Simulation summary

| Crystal | Space group | System | Functional | Mean E_surf [J/m^2] | Azimuthally averaged mean surface stress (tensile > 0) [N/m] |
|---|---|---|---|---|---|
| Cu3In3SiSe8 | P-4 | (110) surface, ending in Cu2In2Se4 over 2 Se and, on the other side, ending in 2 Se over CuInSi | r²SCAN+rVV10 | 0.56 | 0.4 |
| Mo2C | P-31m | (10-10) surface, ending in Mo2C over Mo2C | DFT-r2SCAN | 3.15 | 1.4 |